C3HfNZr3 (No. 160) by r²SCAN → net magnetic moment 0.00 μB/formula unit
ScCo2B2 (I4/mmm) by r²SCAN → net magnetic moment 0.00 μB/formula unit
ZnMnSe2 (R3m) by GGA-PBE (remark: other calculations of this phase find no net moment) → net magnetic moment 5.0 μB/formula unit
As2Ge3Sr16Te7 (No. 1) by r2SCAN+rVV10 → net magnetic moment 0.00 μB/formula unit
GaHg2LiS4 (No. 121) by r2SCAN+rVV10 → net magnetic moment 0.00 μB/formula unit
Cu3MgO14V4 (No. 1) by r2SCAN+U → net magnetic moment 1.00 μB/formula unit
MgBe13 (Fm-3c) by r²SCAN → net magnetic moment 0.00 μB/formula unit
SbSeY (No. 129) by r2SCAN+D4 → net magnetic moment 0.00 μB/formula unit
VCr2Pd9 (P4/mmm) by r²SCAN → net magnetic moment 1.35 μB/formula unit
Ba2O (P-3m1) by r²SCAN → net magnetic moment 0.00 μB/formula unit
Hf3V2O10 (R-3m) by GGA-PBEsol (remark: another spin order may be lower) → net magnetic moment 2.00 μB/formula unit
ZrV2SeS5 (Cm) by PBEsol+SOC (remark: another spin order may be lower) → net magnetic moment 2.03 μB/formula unit
hexagonal Cl3Gd by r²SCAN → net magnetic moment 7.0 μB/formula unit
AuCrO2 (No. 12) by LDA (VWN)+U → net magnetic moment 0.00 μB/formula unit
Fe2Ni (No. 139) by r²SCAN → net magnetic moment 6.28 μB/formula unit
beta-BaF6Zr by r²SCAN → net magnetic moment 0.00 μB/formula unit
Bi2FeO6Ru (No. 123) by PBEsol+SOC (remark: another spin order may be lower) → net magnetic moment 5.55 μB/formula unit
InSTe (No. 14) by r2SCAN+rVV10 → net magnetic moment 0.00 μB/formula unit
BeC2Y2 (No. 139) by r²SCAN → net magnetic moment 0.00 μB/formula unit
Li2Mg3Pb2 (No. 72) by r²SCAN → net magnetic moment 0.00 μB/formula unit
Ag2BiSe4Y (No. 166) by r2SCAN+rVV10 → net magnetic moment 0.00 μB/formula unit
Co2Ga2Hf4In3 (No. 10) by r²SCAN → net magnetic moment 0.00 μB/formula unit
Ca4Hg5Mg (No. 123) by r²SCAN → net magnetic moment 0.00 μB/formula unit
Eu4Pt3Rh (No. 25) by r²SCAN → net magnetic moment 26.97 μB/formula unit